{"compound": "tetragonal Yb4H4BrCl3", "space_group": "I4mm", "method": "HSE06 hybrid DFT", "density [g/cm^3]": 6.513, "average nearest-neighbor distance [Å]": 2.520, "lattice parameter a [Å]": 5.353, "length of lattice vector c [Å]": 15.70, "mean nearest-neighbour (NN) distance of chlorine for a coordination number of 13 [Å]": 3.313, "mean nearest-neighbour (NN) distance of bromine for a coordination number of 13 [Å]": 3.397}
{"compound": "tetragonal Co4FeMn3", "space_group": "P4/mmm", "method": "r²SCAN+DMFT at 600 K with a fixed double counting, paramagnetic, from the conductivity under 0.5 eV", "effective plasma frequency ωp from the DMFT optical spectral weight below 0.5 eV [eV]": 4.60}
{"compound": "tetragonal Ga2ZnTi", "space_group": "P4/mmm", "method": "r²SCAN+SOC", "DOS within ~0.2 eV of EF [states/eV per atom]": 0.260}
{"compound": "monoclinic Cu2Mg3P3O12", "space_group": "C2/c", "method": "r2SCAN meta-GGA", "formation enthalpy [eV/atom]": -2.41}
{"compound": "orthorhombic Ti3Hf", "space_group": "Pmmn", "method": "r2SCAN meta-GGA", "interband contribution to ε2 at 3 eV": 16, "interband contribution to ε2 at 5 eV": 8.9}
{"compound": "Fe2Co5Ir", "space_group": "I4/mmm", "method": "r2SCAN meta-GGA", "elastic constant C11 [GPa]": 380, "elastic constant C12 [GPa]": 72.6, "elastic constant C13 [GPa]": 192, "elastic constant C33 [GPa]": 282, "elastic constant C44 [GPa]": 166, "elastic constant C66 [GPa]": 64.9}
{"compound": "tetragonal AlGa2Sb3", "space_group": "I-4m2", "system": "native Sb interstitial", "method": "r²SCAN+rVV10 with HSE06 band edges", "ZPL (h⁺ capture at q = -1) [eV]": 0.77, "Franck–Condon relaxation energy on hole trapping by the -1 charge state [eV]": 0.11, "⟨ħω⟩ (h⁺ capture, initial q = -1) [meV]": 26, "lower-bound Huang-Rhys factor for capture of a hole by the defect with charge -1": 4.1, "classical activation energy for non-radiative capture of a hole by the defect with charge -1 [eV]": 1.02, "free-to-bound emission peak (radiative hole capture, initial q = -1) [eV]": 0.66}
{"compound": "orthorhombic ScPtAgO4", "space_group": "Imma", "method": "r2SCAN meta-GGA", "elastic constant C44 [GPa]": 31.2, "elastic constant C55 [GPa]": 39.1, "elastic constant C66 [GPa]": 21.1}
{"compound": "orthorhombic ThCuCsSe3(010) surface", "space_group": "Cmcm", "method": "r2SCAN meta-GGA", "valence band maximum below the vacuum level [eV]": 2.62}
{"compound": "AgMg2AlTe4", "space_group": "I-42m", "system": "at 300 K", "method": "r²SCAN+rVV10", "lattice thermal conductivity κL [W/mK]": 2.8, "isotopically pure lattice thermal conductivity [W/mK]": 2.8, "κ_lat (grain size 100 nm) [W/mK]": 1.5, "lattice contribution to the thermal diffusivity [mm²/s]": 2.3, "volumetric heat capacity at constant volume [MJ/(m³ K)]": 1.23, "heat-capacity-weighted phonon–phonon linewidth in per cent of frequency": 1.5}
{"compound": "orthorhombic PdTmGe", "space_group": "Imm2", "method": "r2SCAN meta-GGA", "NN Pd–Ge separation [Å]": 2.52, "NN Tm–Pd separation [Å]": 2.91, "NN Tm–Ge separation [Å]": 2.94}
{"compound": "YNi2Al2", "space_group": "I4/mmm", "method": "r2SCAN meta-GGA", "interband contribution to ε2 at 0.5 eV": 59, "interband contribution to ε2 at 0.75 eV": 46, "interband contribution to ε2 at 1 eV": 33, "interband contribution to ε2 at 1.25 eV": 19, "interband contribution to ε2 at 1.5 eV": 13, "interband contribution to ε2 at 2 eV": 14}
{"compound": "cubic Ni4PdV", "space_group": "F-43m", "method": "vdW-DF3-opt2", "DOS within ~0.4 eV of EF [states/eV per atom]": 1.036}
{"compound": "tetragonal AuV", "space_group": "P4/nmm", "system": "in the TiAu lattice", "method": "LAK", "magnetization M [Bohr magnetons per atom]": 0.62}
{"compound": "monoclinic AsSe2", "space_group": "C2", "method": "r²SCAN and r²SCAN+rVV10", "total (electronic + ionic) dielectric constant": 13.8}
{"compound": "tetragonal Ni5ScAs", "space_group": "P4/mmm", "method": "r2SCAN meta-GGA", "CIELAB lightness": 81, "a* value": 3, "color parameter b*": 6, "C*": 7}
{"compound": "pentlandite-type FeCo8S8", "method": "r²SCAN + spin-orbit coupling", "Co orbital moment for magnetization along the a axis [μ_B]": 0.008, "Fe orbital moment for magnetization along the a axis [μ_B]": 0.003}
{"compound": "monoclinic CuIrRh4", "space_group": "C2/m", "system": "iridium-193 Mössbauer spectra", "method": "r2SCAN meta-GGA", "Ir isomer shift relative to Ir metal [mm/s]": 0.61}
{"compound": "Hf0.73Y0.27Ox glass", "method": "r²SCAN+rVV10", "remark": "a learned potential made the glass; this method failed its lab check; its conductivities tend to be low", "Allen–Feldman κ at 100 K [W/mK]": 0.424, "Allen–Feldman κ at 150 K [W/mK]": 0.582, "Allen–Feldman κ at 200 K [W/mK]": 0.698, "Allen–Feldman κ at 250 K [W/mK]": 0.781, "Allen–Feldman κ at 400 K [W/mK]": 0.912, "Allen–Feldman κ at 500 K [W/mK]": 0.952}
{"compound": "orthorhombic AgCdY10", "space_group": "Cmmm", "method": "r2SCAN meta-GGA", "DOS within ~0.4 eV of EF [states/eV per atom]": 1.442, "E − E(I4/mmm ordering) [meV/atom]": -0.907}
{"compound": "trigonal Mn2CdBr6", "space_group": "P-31m", "system": "two-dimensional crystal, 2-layer-thick film", "method": "rVV10", "largest atomic spin magnetic moment [μ_B]": 4.523}
{"compound": "monoclinic BiRbSiS4", "space_group": "P2_1/c", "method": "r²SCAN+rVV10", "G [GPa]": 15.4, "elastic modulus [GPa]": 38.1, "Poisson's ratio σ": 0.24, "density [g/cm^3]": 4.08, "incompressibility K [GPa]": 23.6, "universal anisotropic index": 0.91, "experimental value": "BiRbSiS4 (monoclinic): density 4.015 g/cm³ (153 K, X-ray density)"}
{"compound": "orthorhombic La2OS2", "space_group": "Pnma", "method": "r2SCAN meta-GGA", "root-mean-square displacement of La along one axis at 0 K [Å]": 0.036, "root-mean-square displacement of O along one axis at 0 K [Å]": 0.058, "root-mean-square displacement of S along one axis at 0 K [Å]": 0.054}
{"compound": "MgCr2V2S8", "space_group": "Imm2", "method": "r2SCAN meta-GGA", "root-mean-square displacement of Mg along one axis at 0 K [Å]": 0.056, "root-mean-square displacement of Cr along one axis at 0 K [Å]": 0.045, "root-mean-square displacement of V along one axis at 0 K [Å]": 0.049, "root-mean-square displacement of S along one axis at 0 K [Å]": 0.051}